{"formula": "ordered Ga0.5Al0.5N", "sg": "No. 166", "case": "+2.4% strain applied along the [11-20] axis", "xc": "PBEsol", "ΔE vs. the undeformed cell [meV per atom]": 6.790, "uniaxial stress σ (positive in tension) [GPa]": 10.02}
{"formula": "Bi2MgCa", "sg": "No. 139", "xc": "r2SCAN+rVV10", "colour parameter L*": 68, "CIELAB a*": -5, "color parameter b*": -12, "CIELAB chroma": 13}
{"formula": "P63/mmc Ho(0001) on I4/mcm W5Si3(110)", "xc": "r2SCAN+rVV10", "work of separation [J/m2]": 3.65, "shortest interatomic distance across the interface [Å]": 2.83, "interfacial contact potential [eV]": -1.33}
{"formula": "kesterite ZnCu2GeS4", "case": "point defect Na_{Ge}, sublattice concentration 1/4", "xc": "PBEsol+DMFT", "maximum PM-phase persistent d-shell moment [Bohr magnetons]": 0.005, "largest instantaneous d-shell moment m_inst [Bohr magnetons]": 0.219}
{"formula": "CdI2-type HfS2", "case": "point defect Al_{Hf}", "xc": "DD-RSH-CAM", "remark": "further charges may be stable", "(+1/-1) charge transition level above the VBM [eV]": 0.38, "(+1/-1) charge transition level below the CBM [eV]": 1.70}
{"formula": "film of Fe3Cd on amorphous ZrO2", "xc": "r2SCAN", "remark": "a learned potential made the glass", "separated-electrode WF [eV]": 3.963, "rigid work of separation [J/m2]": 0.654}
{"formula": "Ir3Cu", "sg": "No. 65", "case": "-2.4% strain applied along the [100] axis", "xc": "PBEsol", "lowest Γ-point phonon frequency excluding acoustic modes (imaginary reported as negative) [cm-1]": 68.72}
{"formula": "a-Si84C16 (at.%, 2.512 g/cc)", "xc": "r2SCAN+rVV10", "remark": "a learned potential made the glass; this method failed its lab check; its conductivities tend to be low", "Allen-Feldman thermal conductivity at 300 K [W m⁻¹ K⁻¹]": 0.766, "300 K thermal diffusivity [mm²/s]": 0.418}
{"formula": "Sn2Ca6ON", "sg": "No. 225", "xc": "r2SCAN", "high-energy cut-off of the phonon spectrum [meV]": 50}
{"formula": "Cd3STe2", "sg": "No. 44", "case": "cell parameters taken from Hg3STe2", "xc": "r2SCAN0", "computed band gap [eV]": 2.33}
{"formula": "TiTl3Cl6", "sg": "No. 14", "xc": "r2SCAN+U+rVV10", "effective mass of holes in a direction inclined at 7° to [10−1] [m0]": 2.9, "effective mass of holes in a direction inclined at 26° to [101] [m0]": 9.2, "b-axis hole mass m_h,b [m0]": 9.6}
{"formula": "BaCdSn", "sg": "P63mc", "xc": "PBEsol", "remark": "doubtful", "c-axis lattice parameter [Å]": 8.372}